DFT results

compound & space group & system & functional & remark & result & experimental value \\
\hline
Co$_2$TaAl & No. 123 & - & r²SCAN & - & net moment 0.53 μB/atom & Co2TaAl (L2_1, Fm-3m): saturation moment per atom 0.375 μB \\
UVSe$_3$ & No. 62 & at 300 K & r²SCAN & - & cubic forces at classical thermal displacements percent of harmonic 18; four phonon percent of heat carrying phonons scattering 16; tunnelling percent of conductivity 9 & - \\
La$_2$O$_2$Se(01$\bar{1}$1)/Ba$_3$P$_{14}$(10$\bar{1}$) & - & - & r2SCAN+rVV10 & - & work of separation 0.36 J/m²; shortest distance across 3.09 Å; interface dipole -0.33 eV & - \\
KWF5 & C2/c & - & r2SCAN+U & - & energy of formation -2.87 eV/atom & - \\
Ca$_5$Si$_2$N$_6$ & No. 12 & V$_\text{Ca}$ defect, site 4h at 0 0.24 0.5 & r2SCAN with HSE06 band edges & - & emission width at 300 K (electron capture at charge -1) 0.54 eV & - \\
SrAg2SiSe2S2 & C2 & (10-1) surface, ending in Se over S & r²SCAN & - & calculated gap at face 0.86 eV & - \\
Sb$_2$Se$_3$(101)/YSF(10$\bar{1}$0) & - & - & r2SCAN+rVV10 & - & work of separation 0.47 J/m²; shortest distance across 2.72 Å; interface dipole 0.06 eV & - \\
SmMg2H7 & P41212 & (100) surface, ending in H (out of MgH2) over MgH (out of MgH2), 2 H, H, H, Sm2Mg2H2, H, H, 2 H, MgH2, MgH2 and 2 H, from the bulk band edges & r²SCAN & 4f levels left out & surface electron affinity 2.62 eV & - \\